DFT results

Calculations on YCl (F-43m) with r2SCAN+D3(BJ) yield a conventional cell volume of 235.9 Å³ and a number of atoms in the cell of 8.

With r2SCAN+rVV10, we obtain for Mo3S5Se (#8) a volume of the unit cell (Z = 2) of 336.2 Å³.

With r2SCAN meta-GGA, we obtain for Ta2NbN3 (#174) a volume of the conventional unit cell (6 atoms) of 68.66 Å³.

Calculations on Cu2ZnTiS4 (Pmn21) with r2SCAN meta-GGA yield a unit cell volume (Z = 2) of 302.3 Å³.

Calculations on Na3HClF (#12) with SevenNet-l3i5 (machine-learned potential) yield a volume of the unit cell of 409.1 Å³, a number of atoms in the cell of 24 and a volume per atom of 17.05 Å³.

Calculations on MgScCu2Ga2 (#164) with r2SCAN meta-GGA yield a unit-cell volume (Z = 1) of 95.89 Å³ and a volume per atom of 15.98 Å³.

Calculations on ScIr6Ga (#225) with GGA-PBE yield a unit cell volume of 478.1 Å³, a number of atoms in the cell of 32 and a volume per atom of 14.94 Å³.

With GGA-PBE, we obtain for NaF2 (I4/mmm) a volume of the unit cell of 78.12 Å³, a number of atoms in the cell of 6 and a volume per atom of 13.02 Å³.

With GFN1-xTB (tight binding), we obtain for NbTiMoS6 (#156) (remark: doubtful: it relaxed to a cell whose proportions differ from the given one's by over 8%) a conventional cell volume (Z = 1) of 150.1 Å³ and a volume per atom of 16.67 Å³.

Calculations on K3Sb (P63/mmc) with r2SCAN+rVV10 yield a conventional cell volume of 336.2 Å³ and a number of atoms in the cell of 8.

With rev-vdW-DF2, we obtain for SnSTe (P63mc) a unit cell volume (Z = 2) of 164.9 Å³.

With MACE-MPA-0 (machine-learned potential), we obtain for CuP2 (P21/c) a unit-cell volume of 194.5 Å³ and a number of formula units Z of 4.